Calculated properties

Crystal  Space group  Functional  Result
Rh2Cm2O7  Fd-3m  r2SCAN meta-GGA  mean Bader charge (Rh) 1.63 e; mean Bader charge (Cm) 2.16 e; mean Bader charge (O) -1.08 e
Hf2Sn  I4/mmm  r2SCAN meta-GGA  formation energy -0.3 eV/atom